Sc6FeRu5 [Immm, No. 71], 99Ru Mössbauer spectroscopy | r²SCAN | mean IS (vs. metallic Ru): -0.10 mm/s
HfTa2Ru3 [P4/mmm, No. 123], 99Ru Mössbauer spectroscopy | r²SCAN | mean IS (vs. metallic Ru): -0.04 mm/s
MgRuGa [Amm2, No. 38], 99Ru Mössbauer spectroscopy | r²SCAN | mean IS (vs. metallic Ru): -0.59 mm/s
Sc4Ru3Cu [P4/mmm], 99Ru Mössbauer spectrum | r²SCAN | mean IS (vs. metallic Ru): -0.05 mm/s
TaV3Ru4 [R-3m, No. 166], 99Ru Mössbauer spectroscopy | r²SCAN | mean IS (vs. metallic Ru): 0.02 mm/s